Calculated properties

Rb$_{2}$Pt(IO$_{3}$)$_{6}$ (R$\bar{3}$), 600 K by DFT (r2SCAN) → phonon frequency below which 50% of the heat is carried 34 cm-1, phonon frequency below which 90% of the heat is carried 159 cm-1
RhAsTe (P2$_{1}$3) by DFT (r2SCAN) → incompressibility 129 GPa